DFT results

When SrCuAlSe3 in P21/m is calculated with r2SCAN, the calculated least direct gap is 1.22 eV.